Within r2SCAN + SOC, electron carriers in GaLiMo2O8 in P-1 (remark: The electrons are so heavy that they may hop rather than move in bands, which the calculation assumes) is found to have a Seebeck coefficient at 600 K (doping 1e+18 per cm³) of -785 μV/K, a Seebeck coefficient at 600 K (doping 1e+19 per cm³) of -586 μV/K, a Seebeck coefficient at 600 K (doping 1e+20 per cm³) of -388 μV/K and a Seebeck coefficient at 600 K (doping 1e+21 per cm³) of -185 μV/K.